DFT results

AuBiSb2 (C2/m) was studied in r2SCAN+rVV10, where its unsigned quadrupole coupling constant (QCC) of Sb equals 90.4 MHz and its highest Sb NQR frequency equals 27.0 MHz. Within DFT-r2SCAN, KLaTi2O6 (C2/c) is found to have an unsigned quadrupole coupling constant (QCC) of La of 19.2 MHz, a highest La NQR frequency of 3.91 MHz, a zz component of the Ti electric-field-gradient tensor in its principal axis system of -2.91 ×10²¹ V/m², a titanium electric field gradient (EFG) asymmetry parameter of 0.46, an unsigned quadrupole coupling constant (QCC) of Ti of 17.4 MHz and a highest Ti NQR frequency of 3.65 MHz. KSbCl6 (C2/c, #15) was studied in r2SCAN+rVV10, where its unsigned quadrupole coupling constant (QCC) of Sb equals 37.6 MHz and its highest Sb NQR frequency equals 10.9 MHz. Ba2Pt6GeB (R-3m, #166) was studied in DFT-r2SCAN, where its unsigned quadrupole coupling constant (QCC) of Ge equals 48.9 MHz, its highest Ge NQR frequency equals 8.15 MHz and its boron electric field gradient (EFG) asymmetry parameter equals 0.00.